Computed values

We ran AMSET, without screening, in r2SCAN with spin-orbit coupling on Cu₂Se₃Zr (C2/m) (temperature: 600, carriers: electrons, doping: 19) and found that its mobility of electrons at 600 K by AMSET is 20 cm²/(V s), its Seebeck coefficient with 10¹⁹ electrons per cm³ at 600 K by AMSET is -404 μV/K and its peak power factor with electrons at 600 K by AMSET is 13.0 μW/(cm K²).